Computed values

Ni2SiTe4 (I4/mmm, no. 139)
functional: r²SCAN+rVV10
cell volume V: 327.0 Å³
number of formula units Z: 2
volume per atom: 23.36 Å³

Tb4Mg3Co2 (P2/m, no. 10)
functional: r2SCAN
cell volume V: 217.0 Å³
number of formula units Z: 1